First-principles data

Au₈Nb (I4/mmm) / DFT-r2SCAN / sizes of spin moments (with spin-orbit coupling, Nb) 0.00 μB
pyrite iron disulfide / DFT-r2SCAN / nearest neighbours (S–S) 2.15 Å / nearest neighbours (Fe–S) 2.26 Å
CaSc4Zn5 (P4/mmm) / DFT-r2SCAN / bulk modulus 70 GPa
Cu₂GeTe₂Se (Imm2) / r2SCAN+rVV10 / reflectance (450 nm) 33 % / reflectance (550 nm) 27 % / reflectance (633 nm) 28 % / reflectance (650 nm) 29 %
SnGa₃ (Pm3̄m) / HISS (remark: doubtful) / density of states within about 0.2 eV of the Fermi level 0.347 states/eV per atom / mean Fermi velocity 12.96 10⁵ m/s
AlCuPt₆ (P4/mmm) / DFT-r2SCAN / mean Bader basin volume (Pt) 17.0 Å³ / mean Bader basin volume (Cu) 10.1 Å³ / mean Bader basin volume (Al) 4.8 Å³
AgWO4 (P2/c) / DFT-r2SCAN (remark: has imaginary modes; may be too low, without LO-TO splitting) / highest phonon frequency 860 cm-1
SiCH2Cl3 (P21/c) / r2SCAN+rVV10 / energy of formation -0.92 eV/atom
copper germanium telluride (Cu₂GeTe₃) (Imm2) / r2SCAN, from the Fermi surface / mean plasma frequency 1.46 eV
NbHfO₄ (I4̄m2) / AM05 / density of states within about 0.2 eV of the Fermi level 0.819 states/eV per atom / shear modulus (Hill average) 26.42 GPa / Young's modulus (Hill average) 75.52 GPa / elastic constant C11 270.6 GPa / elastic constant C12 221.8 GPa / elastic constant C13 155.8 GPa
bismuth disulfide (BiS₂) (P2₁) / r2SCAN and r2SCAN+rVV10 / refractive indices for light polarised (along b) 3.386 / refractive indices for light polarised (along z) 3.402 / refractive indices for light polarised (along a) 3.625
Ni₉Hf₂Sc (P4/mmm) / DFT-r2SCAN / elastic constant (C11) 273 GPa / elastic constant (C12) 145 GPa / elastic constant (C13) 140 GPa / elastic constant (C33) 272 GPa / elastic constant (C44) 115 GPa / elastic constant (C66) 116 GPa
LaRhPN (P4/nmm) / DFT-r2SCAN / mean interband ε2 from 800 to 2500 nm 14
Ga₃Y₄Mg (P4/mmm) / DFT-PBEsol / energy of formation -0.51 eV/atom
KGeP (R3m) / DFT-HSE06 / theoretical band gap 1.39 eV
NpBaLiTe₃ (Cmcm) / r2SCAN+rVV10 / energy above hull 0.0 meV/atom / cohesive energy 4.30 eV/atom / density 6.35 g/cm³ / formation energy with spin-orbit coupling -1.553 eV/atom
TiCoLa₂O₆ (P2₁/c) / r2SCAN+U / rms displacement along one axis at 298 K (La) 0.075 Å / rms displacement along one axis at 298 K (Co) 0.066 Å / rms displacement along one axis at 298 K (Ti) 0.064 Å / rms displacement along one axis at 298 K (O) 0.084 Å
Li2MgGeTe4 (I-42m) / DFT-HSE06 / net moment 0.00 μB/atom
LiTl3Cl6 (P21/c) / r2SCAN+rVV10 / electrons per atom (filled shells, Tl 6s) 1.6 / band centre from the valence band top (filled shells, Tl 6s) -3.22 eV / electrons per atom (filled shells, Tl 6p) 0.9 / electrons per atom (filled shells, Cl 3p) 5.5 / band centre from the valence band top (filled shells, Cl 3p) -1.69 eV
Zn₂CaSb₂ (P3̄m1), Zn-on-Ca antisite defect, under the most favorable growth conditions for the defect / r2SCAN+rVV10 with HSE06 band edges (remark: further charges may be stable) / formation energy with Fermi level at valence band top (charge 0) 0.69 eV / formation energy with Fermi level at valence band top (charge -2) 1.32 eV
BiScO₃ (Cc), +3% isotropic strain within the (001) plane / PET-OMAD-S (machine-learned potential) / lowest optical phonon at the zone centre (negative if imaginary) 18.16 cm⁻¹
InSr₂Ge (P2₁/m), (102̄) surface / DFT-r2SCAN / surface energy 0.60 J/m2
amorphous hafnium lanthanum oxide (La/(Hf+La) = 0.07) / r2SCAN+rVV10 (remark: a learned potential made the glass; this method failed its lab check; its conductivities tend to be low) / Allen-Feldman thermal conductivity (600 K) 0.996 W/(m K)
Mg₄LaGe₃ (P4/mmm) / DFT-r2SCAN / lowest optical phonon at the zone centre (negative if imaginary) 74.15 cm⁻¹
Bi₂CeRb₃Te₆ (C2/m) / r2SCAN+rVV10 / electron mass (along b) 17 m_e / electron mass (along a) 24 m_e
Ra₅HO₄ (C2/m) / DFT-r2SCAN / energy of formation -2.04 eV/atom
Ag₂BaSiSe₄ (I4̄2m) / HSE06 with spin–orbit coupling / undoped carriers of each sign (600 K) 9.3e+13 per cm³ / undoped carriers of each sign (900 K) 8.9e+15 per cm³
In₀.₁₈₇₅Ga₀.₈₁₂₅As₀.₃₁₂₅Sb₀.₆₈₇₅–In₀.₃₇₅Ga₀.₆₂₅As₀.₃₁₂₅Sb₀.₆₈₇₅ heterointerface grown on InAs(001) / HSE06 with spin–orbit coupling / electron barrier from the first layer into the second -0.036 eV / hole barrier from the first layer into the second 0.013 eV / theoretical first layer's gap 0.340 eV / theoretical second layer's gap 0.318 eV
Ag3PSe4 (Pmn21) / rVV10 (remark: doubtful: it includes the strain energy of another functional's geometry) / energy of formation -0.05 eV/atom
Y₃P₂Se (Immm) / DFT-r2SCAN / mean Bader charge (Y) 1.82 e / mean Bader charge (P) -1.98 e / mean Bader charge (Se) -1.50 e
RhCo₂Mn₃As₃ (Amm2) / DFT-r2SCAN / nearest neighbours (Co–As) 2.32 Å / nearest neighbours (Rh–As) 2.45 Å / nearest neighbours (Mn–As) 2.48 Å
WMo2Se2S4 (P3m1) / r2SCAN+rVV10 / hole mass (in the ab plane) 0.86 m_e / hole mass (along c) 1.4 m_e